crystal; symmetry; system; measured; functional; remark; result
tetragonal Ti6CN2; P4_2/mnm; -; -; r2SCAN meta-GGA; -; "elastic constant C11 335 GPa; elastic constant C12 172 GPa; elastic constant C13 108 GPa; elastic constant C33 441 GPa; elastic constant C44 137 GPa; elastic constant C66 157 GPa"
trigonal TaWSe2Te2; P3m1; +0.5% equibiaxial strain in (0001); -; r²SCAN+rVV10; -; lowest optical phonon frequency at Γ (imaginary shown as negative) 19.06 1/cm
orthorhombic SrHgCd2F8; Pmmm; -; -; r2SCAN meta-GGA; -; mean atomic volume 14.1 Å^3/atom
B-ditantalum pentoxide; C2/c; (100) face; Ta2O5 (phase not stated): surface electron affinity 3.3 eV; G0W0 from r²SCAN, with the vacuum from r²SCAN; about 0.6 eV less on a face of like energy; "surface IP (G0W0) 9.05 eV; surface EA (G0W0) 4.05 eV"